Computed values

At the LDA level, Pt2Mo-type VNi2 [Immm] (+1.5% shear strain between [010] and [100]) shows an electronic DOS in a window of about ±0.2 eV centered on the Fermi energy of 0.812 states/eV per atom, a Fermi-surface average of v$_{F}$ of 3.679 10⁵ m/s, an E(ε) − E(0) of 1.152 meV atom⁻¹ and a shear stress component of 2.327 GPa.
According to mBEEF, InSnSb (indium tin antimonide) [P6$_{3}$mc] (+1.2% uniaxial strain parallel to [0001]) has an electronic DOS in a window of about ±0.2 eV centered on the Fermi energy of 0.417 states/eV per atom.
At the PBEsol level, Zn$_{7}$Cu intermetallic [Fmmm] (remark: doubtful: the k-mesh, or the interpolation on it, may be too coarse) shows an electronic DOS in a window of about ±0.2 eV centered on the Fermi energy of 0.303 states/eV per atom.
According to HSE06, PdCu$_{4}$Sn intermetallic [F-43m] has an electronic DOS in a window of about ±0.2 eV centered on the Fermi energy of 0.405 states/eV per atom.